HSE06 predicts that GaSbO4 (#65) (temperature: 300) has a lattice thermal conductivity in its best direction at 300 K by the Boltzmann equation in HSE06 of 44.80 W/(m K), a mean lattice thermal conductivity with one isotope of each element at 300 K by the Boltzmann equation in HSE06 of 33.22 W/(m K), a share of the heat-carrying phonons' scattering that is by four-phonon collisions at 300 K by the Boltzmann equation in HSE06 of 4.9 %, a free path beyond which half of the heat is carried at 300 K by the Boltzmann equation in HSE06 of 60.8 nm, a lattice thermal conductivity along a at 300 K by the Boltzmann equation in HSE06 of 17.78 W/(m K) and a lattice thermal conductivity along b at 300 K by the Boltzmann equation in HSE06 of 35.85 W/(m K).
HSE06 + spin-orbit coupling gives electron transport in 21R-SiC a Seebeck coefficient at 900 K (doping 1e+19 per cm³) of -439 μV/K, a Seebeck coefficient at 900 K (doping 1e+20 per cm³) of -243 μV/K and a Seebeck coefficient at 900 K (doping 1e+21 per cm³) of -87 μV/K.
r²SCAN+U predicts that alpha-Co2SiO4 (at a temperature of 300 K) has a frequency below which heat is carried in 100 nm grains (50%) of 91 cm-1 and a frequency below which heat is carried in 100 nm grains (90%) of 217 cm-1.
PBEsol predicts that BiO2 (#15) (-1.6% [100] uniaxial strain) has a calculated band gap of 1.2 eV. Experimentally, unstrained BiO2 (monoclinic, C2/c) has an optical gap of 2.0 eV (powder, UV-Vis diffuse reflectance).
r²SCAN+rVV10 gives BiLaSb (#64) a states at the Fermi level per eV per atom of its element (La 5d) of 0.14, a states at the Fermi level per eV per atom of its element (La 4f) of 0.054, a states at the Fermi level per eV per atom of its element (Bi 6s) of 0.026, a states at the Fermi level per eV per atom of its element (Bi 6p) of 0.25, a states at the Fermi level per eV per atom of its element (Sb 5s) of 0.003 and a states at the Fermi level per eV per atom of its element (Sb 5p) of 0.28.
r²SCAN + spin-orbit coupling gives VNa6O5Br (#216) a valence spin splitting of 9 meV and a conduction spin splitting of 0.00 meV.
r²SCAN predicts that AlPt6Ni2 (#12) has a field gradient Vzz (Ni) of 2.40 ×10²¹ V/m², a field gradient's asymmetry (Ni) of 0.73, a quadrupole coupling size (Ni) of 9.40 MHz, a highest NQR line (Ni) of 5.11 MHz, a field gradient Vzz (Al) of -1.81 ×10²¹ V/m² and a field gradient's asymmetry (Al) of 0.52.
r²SCAN predicts that monoclinic CsHSO4 has a bulk over shear modulus of 2.59, a longitudinal sound speed of 2.92 km/s, a transverse sound speed of 1.48 km/s, a mean sound speed of 1.65 km/s, a Debye temperature of 193 K and a minimum lattice thermal conductivity of 0.50 W/(m K).
r²SCAN + spin-orbit coupling predicts that CaMnAs2 (P4/nmm) has a magnetic anisotropy constant of 0.34 MJ/m³ and a magnetic anisotropy energy of 0.18 meV per magnetic atom.
r²SCAN gives a Ba atom occupying a Ti lattice site in gamma-AlTi (#123) (1/16 substitution) a density of states within about 0.4 eV of the Fermi level of 0.827 states/eV per atom.
PBEsol gives CrP (#109) (in the VP lattice) a mean distance to the nearest neighbour of 2.351 Å and a mean distance from the Cr site to its 6 nearest neighbours of 2.370 Å.
r²SCAN predicts that the (100) facet of Sn2Sr3O7 (#139) (Sn2Sr3O7 termination above Sn2Sr3O7) has an outer atoms move out from slab middle (Sr) of -0.25 Å and an outer atoms move out from slab middle (Sn) of -0.04 Å.
r²SCAN gives Ti3SiO (#63) a resistivity at 300 K of a square wire 8 nm wide in r2SCAN, with any correction for spin-orbit coupling of 36.0 μΩ cm, a Drude lifetime of the electrons at 300 K in r2SCAN, with any correction for spin-orbit coupling of 17.3 fs, a phonon-limited resistivity at 77 K by Ziman's formula in r2SCAN, with any correction for spin-orbit coupling of 2.31 μΩ cm, a plasma energy in r2SCAN, with any correction for spin-orbit coupling of 3.07 eV, a rise of the phonon-limited resistivity with temperature at 300 K of 0.425 % per K and a ratio of the highest to the lowest resistivity by direction in r2SCAN, with any correction for spin-orbit coupling of 2.70.
r²SCAN predicts that the (103) facet of Al5Ni2Ba (#71) (Ni termination above BaAl5) has a tensile surface stress averaged over directions of 0.0 N/m.
r²SCAN gives IrFr3F6 (#12) a formation energy of -2.4 eV/atom.
r²SCAN predicts that the (01-12) facet of RbBO2 (#167) has a surface energy of 0.3 J/m2.